DFT results

We ran DFT-r2SCAN on monoclinic Nb6C5 (C2/m, #12) and found that its C46 is 26.6 GPa.
When Sc2NiPt3 (Cmmm, #65) is calculated with DFT-r2SCAN, the C11 is 256 GPa, the C12 is 132 GPa, the C13 is 153 GPa, the C22 is 260 GPa, the C23 is 131 GPa and the C33 is 269 GPa.
When Dy3ReO7 (C222_1, #20) is calculated with DFT-r2SCAN, the C44 is 98.2 GPa, the C55 is 83.1 GPa and the C66 is 70.3 GPa.
We ran DFT-r2SCAN on Sc3ZrNi2 (Pmc2_1, #26) and found that its C44 is 12.5 GPa, its C55 is 44.1 GPa and its C66 is 44.9 GPa.
When BaAgGa2Ge (Imm2, #44) is calculated with DFT-r2SCAN, the C44 is 28.7 GPa, the C55 is 42.4 GPa and the C66 is 31.5 GPa.
When Sr2ScVO6 (Fm-3m, #225) is calculated with DFT-r2SCAN, the C11 is 319 GPa, the C12 is 98.3 GPa and the C44 is 96.9 GPa.
When Sc2GeP (Cmcm) is calculated with DFT-r2SCAN, the C44 is 43.1 GPa, the C55 is 98.5 GPa and the C66 is 57.8 GPa.
We ran r²SCAN+rVV10 on Zn(O2)F2 (P2/c, #13) and found that its C11 is 23.6 GPa, its C12 is 7.8 GPa, its C13 is 8.1 GPa, its C22 is 82.5 GPa, its C23 is 31.6 GPa and its C33 is 84.5 GPa.
We ran DFT-r2SCAN on YCo2AlC (Cmcm, #63) and found that its C44 is 58.7 GPa, its C55 is 105 GPa and its C66 is 77.3 GPa.
We ran DFT-r2SCAN on Y2ZrO5 (Pnma, #62) and found that its C11 is 304 GPa, its C12 is 122 GPa, its C13 is 114 GPa, its C22 is 400 GPa, its C23 is 113 GPa and its C33 is 294 GPa.
We ran DFT-r2SCAN on Cu3(AsF6)F6 (Im-3m, #229) and found that its C11 is 184 GPa, its C12 is 43.8 GPa and its C44 is 19.7 GPa.
When YNiIr2B2 (Cmmm, #65) is calculated with DFT-r2SCAN, the C11 is 487 GPa, the C12 is 118 GPa, the C13 is 166 GPa, the C22 is 409 GPa, the C23 is 161 GPa and the C33 is 360 GPa.
We ran r²SCAN+rVV10 on BaCuSb (P6_3/mmc, #194) and found that its C11 is 108 GPa, its C12 is 30.7 GPa, its C13 is 29.1 GPa, its C33 is 75.1 GPa and its C44 is 32.6 GPa.
We ran r²SCAN+rVV10 on KLaSiS4 (P2_1/m, #11) and found that its C44 is 11.6 GPa, its C55 is 16.0 GPa, its C66 is 4.4 GPa, its C15 is -11.5 GPa, its C25 is 0.9 GPa and its C35 is 0.0 GPa.
When Ti2MoPd (P4/mmm, #123) is calculated with DFT-r2SCAN, the C11 is 273 GPa, the C12 is 144 GPa, the C13 is 110 GPa, the C33 is 287 GPa, the C44 is 32.9 GPa and the C66 is 43.8 GPa.
We ran DFT-r2SCAN on Ca3Si2O6(OH)2·2H2O (Cc) and found that its C44 is 25.4 GPa, its C55 is 29.1 GPa, its C66 is 39.9 GPa, its C15 is 8.7 GPa, its C25 is 6.4 GPa and its C35 is 3.5 GPa.
We ran DFT-r2SCAN on SrGeO3 (P2_12_12_1, #19) and found that its C11 is 76.9 GPa, its C12 is 52.2 GPa, its C13 is 36.8 GPa, its C22 is 112 GPa, its C23 is 35.1 GPa and its C33 is 101 GPa.
When SrCaYBiO6 (P-1, #2) is calculated with DFT-r2SCAN, the C44 is 69.3 GPa, the C55 is 61.0 GPa, the C66 is 76.6 GPa, the C14 is -1.8 GPa, the C15 is 1.6 GPa and the C16 is 8.2 GPa.
When Ca2Mn12P7 (P-6, #174) is calculated with DFT-r2SCAN, the C11 is 171 GPa, the C12 is 47.0 GPa, the C13 is 33.7 GPa, the C33 is 171 GPa and the C44 is 68.1 GPa.
When LaPt3 (R-3m, #166) is calculated with DFT-r2SCAN, the C11 is 263 GPa, the C12 is 140 GPa, the C13 is 119 GPa, the C33 is 259 GPa, the C44 is 46.6 GPa and the C14 is 7.8 GPa.
When CaBi2TiO6 (R3, #146) is calculated with DFT-r2SCAN, the C15 is -12.9 GPa.
We ran DFT-r2SCAN on Ti2MnFeIr2Ga2 (P-4m2) and found that its C11 is 290 GPa, its C12 is 57.5 GPa, its C13 is 157 GPa, its C33 is 196 GPa, its C44 is 122 GPa and its C66 is 32.5 GPa.
When Dy2Co(SO4)2(TeO3)2 (P-1) is calculated with r²SCAN+U, the C45 is 3.8 GPa, the C46 is -4.1 GPa and the C56 is 8.0 GPa.
When La2AgSe (Cmcm, #63) is calculated with r²SCAN+rVV10, the C44 is 21.7 GPa, the C55 is 52.9 GPa and the C66 is 10.8 GPa.
When HgZnS2 (Pmn2_1, #31) is calculated with DFT-r2SCAN, the C44 is 19.7 GPa, the C55 is 18.3 GPa and the C66 is 23.2 GPa.
When MnTiTe3 (R-3, #148) is calculated with r²SCAN+rVV10, the C11 is 79.9 GPa, the C12 is 33.5 GPa, the C13 is 34.8 GPa, the C33 is 78.1 GPa, the C44 is 31.0 GPa and the C14 is -5.5 GPa.
We ran DFT-r2SCAN on Y2IrAuGa4 (Amm2) and found that its C44 is 49.4 GPa, its C55 is 61.0 GPa and its C66 is 88.3 GPa.
We ran DFT-r2SCAN on C15b ZrNi5 and found that its C11 is 313 GPa, its C12 is 139 GPa and its C44 is 106 GPa.
When TlPt2S3 (P-3m1) is calculated with DFT-r2SCAN, the C11 is 116 GPa, the C12 is 38.8 GPa, the C13 is 19.5 GPa, the C33 is 25.4 GPa, the C44 is 12.9 GPa and the C14 is 5.3 GPa.
We ran r²SCAN+rVV10 on CaLa2ScTe4 (P2/m, #10) and found that its C46 is 22.2 GPa.
We ran DFT-r2SCAN on LaCu2Ge2 (I4/mmm, #139) and found that its C11 is 184 GPa, its C12 is 47.6 GPa, its C13 is 75.8 GPa, its C33 is 150 GPa, its C44 is 65.1 GPa and its C66 is 52.9 GPa.
When Rb2LiGaAs2 (Ibam, #72) is calculated with r²SCAN+rVV10, the C44 is 9.6 GPa, the C55 is 20.8 GPa and the C66 is 10.7 GPa.